We ran r2SCAN meta-GGA on lithium niobite (LiNbO₂) (metal: Li) and found that its reductive stability limit versus lithium metal is 0.49 V, its first-step Li uptake capacity is 610 mAh/g, its oxidative stability limit versus lithium is 2.05 V and its Q_ox (first step, Li extraction) is 203 mAh/g.